DFT results

Calculations on orthorhombic Ba₂PdPtSn₄ in Amm2 with r²SCAN yield a second-order elastic constant C11 of 90.8 GPa, a second-order elastic constant C12 of 60.5 GPa, a second-order elastic constant C13 of 32.4 GPa, a second-order elastic constant C22 of 104 GPa, a second-order elastic constant C23 of 36.0 GPa and a second-order elastic constant C33 of 68.7 GPa. With r²SCAN, we obtain for cubic NiIrCuAl in F4̄3m a second-order elastic constant C11 of 256 GPa, a second-order elastic constant C12 of 198 GPa and a second-order elastic constant C44 of 129 GPa. With r2SCAN+rVV10, we obtain for triclinic C₁₈H₂₈Cl₄N₄O₁₀S₂Zn in P1̄ a second-order elastic constant C45 of 2.4 GPa, a second-order elastic constant C46 of -0.1 GPa and a second-order elastic constant C56 of -1.2 GPa. Calculations on rhombohedral La₆NiRuIn₂ in R3̄ with r²SCAN yield a second-order elastic constant C15 of -0.7 GPa. Calculations on monoclinic Ba₃Mo₂O₈ in C2 with r2SCAN+U yield a second-order elastic constant C11 of 75.5 GPa, a second-order elastic constant C12 of 37.6 GPa, a second-order elastic constant C13 of 36.0 GPa, a second-order elastic constant C22 of 90.2 GPa, a second-order elastic constant C23 of 46.2 GPa and a second-order elastic constant C33 of 131 GPa. With r²SCAN, we obtain for Sc8CP3Se4 in R-3m a second-order elastic constant C11 of 193 GPa, a second-order elastic constant C12 of 49.4 GPa, a second-order elastic constant C13 of 58.6 GPa, a second-order elastic constant C33 of 178 GPa, a second-order elastic constant C44 of 75.5 GPa and a second-order elastic constant C14 of -14.1 GPa. Calculations on triclinic BaNiB₂O₅ in P1 with r2SCAN+U yield a second-order elastic constant C24 of -13.2 GPa, a second-order elastic constant C25 of -1.6 GPa, a second-order elastic constant C26 of -1.8 GPa, a second-order elastic constant C34 of 2.1 GPa, a second-order elastic constant C35 of -19.0 GPa and a second-order elastic constant C36 of -3.2 GPa. With r2SCAN+rVV10, we obtain for patronite VS4 in C2/c a second-order elastic constant C46 of -3.3 GPa. With r²SCAN, we obtain for orthorhombic Y₃AlGe₃ in Cmcm a second-order elastic constant C11 of 157 GPa, a second-order elastic constant C12 of 47.3 GPa, a second-order elastic constant C13 of 55.1 GPa, a second-order elastic constant C22 of 171 GPa, a second-order elastic constant C23 of 36.0 GPa and a second-order elastic constant C33 of 156 GPa. With r²SCAN, we obtain for tetragonal ScHfN₂ in P4/mmm a second-order elastic constant C11 of 495 GPa, a second-order elastic constant C12 of 145 GPa, a second-order elastic constant C13 of 111 GPa, a second-order elastic constant C33 of 543 GPa, a second-order elastic constant C44 of 180 GPa and a second-order elastic constant C66 of 209 GPa. Calculations on KLiTmF5 in P21/c with r²SCAN yield a second-order elastic constant C11 of 98.9 GPa, a second-order elastic constant C12 of 39.9 GPa, a second-order elastic constant C13 of 52.0 GPa, a second-order elastic constant C22 of 91.4 GPa, a second-order elastic constant C23 of 35.8 GPa and a second-order elastic constant C33 of 115 GPa. Calculations on monoclinic Ba₂Cu₂O₃ in C2/m with r²SCAN yield a second-order elastic constant C44 of 19.0 GPa, a second-order elastic constant C55 of 34.6 GPa, a second-order elastic constant C66 of 13.7 GPa, a second-order elastic constant C15 of -22.1 GPa, a second-order elastic constant C25 of -4.0 GPa and a second-order elastic constant C35 of -10.8 GPa. With r²SCAN, we obtain for orthorhombic Sr₃Cu₃Zn in Cmcm a second-order elastic constant C44 of 18.9 GPa, a second-order elastic constant C55 of 23.8 GPa and a second-order elastic constant C66 of 18.3 GPa. With r²SCAN, we obtain for hexagonal GdMg₂Cu₉ in P6₃/mmc a second-order elastic constant C11 of 175 GPa, a second-order elastic constant C12 of 80.7 GPa, a second-order elastic constant C13 of 77.4 GPa, a second-order elastic constant C33 of 186 GPa and a second-order elastic constant C44 of 42.8 GPa. With r²SCAN, we obtain for cubic Hf₆PdSn in Pm3̄ a second-order elastic constant C11 of 224 GPa, a second-order elastic constant C12 of 65.1 GPa and a second-order elastic constant C44 of 38.6 GPa. With r²SCAN, we obtain for tetragonal SrCaMg₂F₈ in I4̄ (remark: elastically unstable) a second-order elastic constant C16 of 29.8 GPa.